LDA predicts that Sr4TeO3 (Pm-3m, no. 221) (remark: doubtful: the cell and its end members may not have kept one structure) has an energy relative to the composition-weighted average of SrO and SrTe in their Fm-3m forms of 634.3 meV per atom.